Calculated properties

When In2Ga5Sb7 in R3m, #160 is calculated with HSE06 hybrid DFT, the calculated minimum direct energy gap is 0.311 eV.
We ran EAM (force field) on CoCu in P-3m1, #164 and found that its lowest zone-centre optic mode frequency (negative when imaginary) is 64.54 1/cm.
When LaFe2Si in R-3m, #166 is calculated with r2SCAN meta-GGA, the product of resistivity and electron mean free path along the least favourable axis is 110 ×10⁻¹⁶ Ω m².
We ran r2SCAN meta-GGA on AlSnO3 in P-31m, #162 (at 300 K) and found that its cubic anharmonic force as a percentage of the harmonic force at classical thermal displacements is 14, its four-phonon percentage of the total scattering rate of heat-carrying phonons is 3 and its percentage contribution of tunneling to thermal conductivity is 1.
When Ca2Co2Rh2IrB4 in Fmmm, #69 is calculated with r2SCAN meta-GGA, the real part of the dielectric function at 633 nm is 0.99 and the imaginary part of the relative permittivity at 633 nm is 14.
When TiRu2O6 in C2/m (no spin) is calculated with r2SCAN meta-GGA, the density is 6.25 g cm⁻³, the atomization energy per atom is 5.60 eV atom⁻¹ and the D(EF) is 0.658 per eV per atom.
When CoFeSbO6 in P-31c, #163 is calculated with r2SCAN+U, the in-plane (ab) hole effective mass is 3.4 m_0 and the hole effective mass along [001] is 1.5 m_0.
When the complex formed by Si on the In site and H in an interstitial position in CuAu-I ordered In0.5Ga0.5As in P-4m2, #115 (an ordered alloy) is calculated with HSE06 hybrid DFT, the (2+/0) transition level above the valence band is 0.32 eV and the (2+/0) transition level below the conduction band is 0.31 eV.
We ran PBEsol+D3 on Sr2CaSbCl3 in P4/mmm, #123 and found that its E_f is -2.10 eV atom⁻¹.
We ran r2SCANh on CsAgIn2O4 in P-3m1, #164 and found that its E_f is -1.42 eV atom⁻¹.
When C15H9ClN4O in P-1, #2 is calculated with r2SCAN+rVV10, the conduction-band effective mass is 16.00 m_0.
When C11H12FIN4O3 in P1 is calculated with r2SCAN+rVV10, the per-atom electron population of the occupied N(2p) states is 3.5, the mean energy of the filled nitrogen 2p states measured from the valence band edge is -4.99 eV, the per-atom electron population of the occupied I(5p) states is 4.9, the mean energy of the filled iodine 5p states measured from the valence band edge is -2.26 eV, the per-atom electron population of the occupied F(2p) states is 5.3 and the mean energy of the filled fluorine 2p states measured from the valence band edge is -6.52 eV.
We ran r2SCAN+rVV10 on hexagonal BN(0001) with an Al(111) overlayer and found that its minimum interfacial distance is 3.68 angstrom and its interface dipole barrier is 0.46 eV.
We ran r2SCAN+rVV10 on SrNi2Zn3 in P4/nmm, #129 and found that its E_f is -0.12 eV atom⁻¹.
When Cs2Am(AsO4)2 in I41/amd, #141 is calculated with r2SCAN meta-GGA, the VB effective density of states at 300 K is 4.6e+20 per cm³, the VB1–VB2 splitting in the spin channel of the VBM is 0.00 eV and the depth of the opposite-spin valence-band top below the VBM is 0.32 eV.
We ran r2SCAN meta-GGA on Sr2AuAl in R3m, #160 (on the lattice of Sr2RhAl) and found that its calculated energy gap is 0.00 eV.